| compound | space group | theory | result |
|---|---|---|---|
| MoRh6Ga | P4/mmm | DFT-LDA | volume of the conventional unit cell 107.4 Å³; number of atoms in the cell 8; volume per atom 13.43 Å³ |
| trigonal Mo3TiV2C6 | P3m1, #156 | r²SCAN+SOC | volume of the conventional unit cell 118.0 Å³; number of atoms in the cell 12 |
| SiGe8C | R3m | GFN1-xTB (tight binding) | volume of the conventional unit cell (hexagonal axes) 655.1 Å³; number of formula units Z 3 |
| Nb4S6SeTe | P3m1 | PBE+D3(BJ) | volume of the conventional unit cell 237.2 Å³; number of formula units Z 1; volume per atom 19.77 Å³ |
| monoclinic Pt3Si | - | r²SCAN | volume of the conventional unit cell (16 atoms) 238.2 Å³ |
| tetragonal In2SnSe | I-42d, #122 | r²SCAN+rVV10 | volume of the conventional unit cell (16 atoms) 521.0 Å³ |
| rhombohedral KLi2P | R3m, #160 | HSE | volume of the conventional unit cell (hexagonal axes) 282.3 Å³; number of atoms in the cell 12 |
| tetragonal Ba2BiNbO6 | P4/mmm, #123 | PET-OMat-S (machine-learned potential) | volume of the conventional unit cell 163.9 Å³; number of atoms in the cell 10; volume per atom 16.39 Å³ |
| orthorhombic Y3CuS | Pnma, #62 | r²SCAN | volume of the conventional unit cell (Z = 4) 488.4 Å³ |
| hexagonal TaMoS4 | P-6m2, #187 | PBE+D3(BJ) | volume of the conventional unit cell 108.2 Å³; number of formula units Z 1; volume per atom 18.04 Å³ |
| monoclinic LiSc(OCN)2(OH)2 | Cm, #8 | HSE | volume of the conventional unit cell (24 atoms) 287.0 Å³ |
| monoclinic In3Ga2P4Sb | Cm, #8 | r²SCAN | volume of the conventional unit cell 503.9 Å³; number of atoms in the cell 20 |